Computed values

r²SCAN+rVV10 run on amorphous zirconium hafnium lanthanum oxynitride (Zr0.5Hf0.3La0.2O1.502N0.265) (remark: a learned potential made the glass) finished: vibrational entropy S_vib at 300 K = 2.50 k_B per atom, zero point energy EZP = 64.3 meV/atom
PBEsol+DMFT run on W-Co-Ni compound WCo2Ni [No. 119], (100) slab, 3.5 Å thin film finished: electronic specific heat coefficient Cel/T = 46.60 mJ/(mol K²)
r2SCAN run on KV5S8 [Cm] finished: 50 K vibrational entropy = 22 J/(mol K), 100 K vibrational entropy = 92 J/(mol K), 200 K vibrational entropy = 245 J/(mol K), 298 K vibrational entropy = 361 J/(mol K), 600 K vibrational entropy = 591 J/(mol K), 1000 K vibrational entropy = 766 J/(mol K)
PBEsol+DMFT run on Ni4Al, (001) film, about 7 Å thick finished: electronic specific heat coefficient Cel/T = 33.565 mJ/(mol K²)
r²SCAN+rVV10, harmonic run on ordered NiTe0.5S1.5 [No. 166] finished: band-edge frequency ratio f_upper/f_lower of the first phononic bandgap calculated with r2SCAN (1 if no gap exists) = 1.03, DFT-r2SCAN zero point energy = 41.5 meV/atom, vibrational contribution to the entropy at 298 K using the r²SCAN functional = 84.9 J/(mol K)
r²SCAN+rVV10, harmonic run on cesium bismuth selenide (CsBi3Se5) [No. 62] finished: phonon ω_max (r2SCAN+vdW) = 186 cm^-1, vibrational contribution to the entropy at 298 K using the r²SCAN functional = 427.5 J/(mol K), max. imag. phonon freq. (r2SCAN, listed as negative, 0 if none) = 0 cm^-1
r2SCAN run on Y-Zn-Al compound Y2Zn5Al [No. 63] finished: energy above the hull (EAH) = 14 meV/atom, cohesive energy (E_coh) = 2.82 eV atom⁻¹, DOS(EF) = 0.52 per eV per atom, γ_band = 9.68 mJ/(mol K²), ρ = 5.89 g/cm3
r2SCAN run on Pu-Cu-In compound PuCuIn5 [No. 123] finished: energy above the hull (EAH) = 9 meV/atom, cohesive energy (E_coh) = 3.00 eV atom⁻¹, DOS(EF) = 0.66 per eV per atom, γ_band = 10.85 mJ/(mol K²), ρ = 8.99 g/cm3, formation energy with SOC = -0.259 eV atom⁻¹
r2SCAN run on Zr2MoIr [P4/mmm] finished: energy above the hull (EAH) = 45 meV/atom, cohesive energy (E_coh) = 6.57 eV atom⁻¹, DOS(EF) = 0.69 per eV per atom, γ_band = 6.48 mJ/(mol K²), ρ = 10.86 g/cm3, formation energy with SOC = -0.536 eV atom⁻¹
r2SCAN run on Y4RuAg [F-43m] finished: energy above the hull (EAH) = 30 meV/atom, cohesive energy (E_coh) = 4.55 eV atom⁻¹, DOS(EF) = 1.26 per eV per atom, γ_band = 17.76 mJ/(mol K²), ρ = 6.09 g/cm3
r2SCAN run on Y3MgAg [Cmcm] finished: energy above the hull (EAH) = 59 meV/atom, cohesive energy (E_coh) = 3.51 eV atom⁻¹, DOS(EF) = 0.90 per eV per atom, γ_band = 10.60 mJ/(mol K²), ρ = 4.85 g/cm3
PBEsol+DMFT run on zirconium chromium aluminum carbide (Zr3CrAl2C2) [No. 156], with the lattice vectors of Ta3CrAl2C2 finished: electronic specific heat coefficient Cel/T = 6.176 mJ/(mol K²)
r2SCAN run on Zr-Co-Ir compound Zr2CoIr [No. 38] finished: energy above the hull (EAH) = 84 meV/atom, cohesive energy (E_coh) = 6.37 eV atom⁻¹, DOS(EF) = 0.70 per eV per atom, γ_band = 6.56 mJ/(mol K²), ρ = 10.25 g/cm3, formation energy with SOC = -0.562 eV atom⁻¹
PBEsol+DMFT run on Nb-Ti-Mo compound Nb2TiMo [No. 35] finished: electronic specific heat coefficient Cel/T = 14.936 mJ/(mol K²)
r2SCAN run on gadolinium rhenium boride (Gd2Re3B6) [No. 15] finished: energy above the hull (EAH) = 0.0 meV/atom, cohesive energy (E_coh) = 6.72 eV atom⁻¹, DOS(EF) = 0.36 per eV per atom, γ_band = 9.5 mJ/(mol K²), ρ = 11.73 g/cm3, formation energy with SOC = -0.539 eV atom⁻¹
r2SCAN run on Au-In compound Au3In [No. 221] finished: energy above the hull (EAH) = 25 meV/atom, cohesive energy (E_coh) = 3.28 eV atom⁻¹, DOS(EF) = 0.30 per eV per atom, γ_band = 2.80 mJ/(mol K²), ρ = 15.93 g/cm3, formation energy with SOC = -0.115 eV atom⁻¹